According to MS-PBEl, Mg2Lu3In (P-3m1) has a calculated bandgap energy of 0.00 eV.

According to hybrid DFT (HSE06), Fe8Sb3As (I4mm) has a calculated bandgap energy of 0.00 eV.

At the DD-PBE0 level, Se (C2/m) shows a calculated bandgap energy of 1.10 eV. In experiments on Se (hexagonal, P3121), the band gap is 1.74 eV (300 K, direct).

According to hybrid DFT (HSE06), La2PbAt2 (P-3m1) has a calculated bandgap energy of 0.45 eV.

According to hybrid DFT (HSE06), Cs2CaCd2S4 (C2/m) (+1.2% strain applied along the [100] axis) has a calculated bandgap energy of 3.00 eV.

At the hybrid DFT (HSE06) level, Ta2Si (P-3m1) (biaxial ε∥ = -3%, (10-10) plane) shows a calculated bandgap energy of 0.00 eV. Measurements on unstrained Ta2Si (I4/mcm) find a band gap of 0 eV (metallic, no gap).

At the DFT (r2SCAN) level, Ti4IrGa (C2/m) shows a calculated bandgap energy of 0.00 eV.

At the HSE06+D3 level, zincblende InAs (F-43m) shows a calculated bandgap energy of 0.60 eV. When InAs (F-43m) is measured, the band gap is 0.36 eV (zincblende, 300 K, direct).